Calculated properties

We ran r2SCAN on GaGeLaNi₂ [P4/nmm] and found that its imaginary part of the interband dielectric function at 0.5 eV is 80, its imaginary part of the interband dielectric function at 0.75 eV is 33, its imaginary part of the interband dielectric function at 1 eV is 20, its imaginary part of the interband dielectric function at 1.25 eV is 16, its imaginary part of the interband dielectric function at 1.5 eV is 16 and its imaginary part of the interband dielectric function at 2 eV is 14.